When SnGe₂SiSe₈ (No. 81) is calculated with LDA, the volume of the conventional unit cell (12 atoms) is 311.7 Å³. We ran SCAN on PbGe (No. 156) and found that its volume of the conventional unit cell (8 atoms) is 251.6 Å³. When Cd₂Zn₃STe₄ (No. 160) is calculated with LDA, the volume of the conventional unit cell (hexagonal axes, 30 atoms) is 837.3 Å³. When Tl₂Hg₃S₄ (No. 15) is calculated with PBE (remark: it relaxed far from the starting structure), the volume of the conventional unit cell is 1068 Å³ and the number of atoms in the cell is 36. We ran r²SCAN+rVV10 on HfZrSnO₆ (No. 33) and found that its volume of the conventional unit cell is 436.0 Å³ and its number of formula units Z is 4. When LaNiB (P4/nmm) is calculated with r²SCAN, the volume of the conventional unit cell (Z = 2) is 110.9 Å³. When Sc₁₂Co₆Al (No. 204) is calculated with r²SCAN, the volume of the conventional unit cell is 719.3 Å³ and the number of atoms in the cell is 38. When Lu₃AlTe₆ (No. 148) is calculated with r²SCAN, the volume of the conventional unit cell (hexagonal axes) is 943.0 Å³ and the number of formula units Z is 3. We ran PET-MAD-S 1.6 (machine-learned potential) on Au₈AgIn₂ (No. 71) and found that its volume of the conventional unit cell is 421.6 Å³, its number of atoms in the cell is 22 and its volume per atom is 19.16 Å³. We ran LDA on InGaAl₂P₄ (No. 82) and found that its volume of the conventional unit cell is 338.8 Å³ and its number of atoms in the cell is 16. When InAl₂P₂As (No. 156) is calculated with GFN1-xTB (tight binding), the volume of the conventional unit cell (6 atoms) is 138.4 Å³. When Cu₃(PO₄)₂ (No. 14) is calculated with r²SCAN, the volume of the conventional unit cell is 274.3 Å³, the number of atoms in the cell is 26 and the volume per atom is 10.55 Å³.